DFT results

According to PET-MAD-S 1.6 (machine-learned potential), Rb2AsGeH (P21/m) (remark: without LO-TO splitting) has a highest zone-center phonon frequency of 1620 cm-1.
At the r²SCAN+U+rVV10 level, CsRb2Mn3Cl9 (R-3m) shows a mean Bader charge (Cs) of 0.88 e, a mean Bader charge (Rb) of 0.89 e, a mean Bader charge (Mn) of 1.44 e and a mean Bader charge (Cl) of -0.78 e.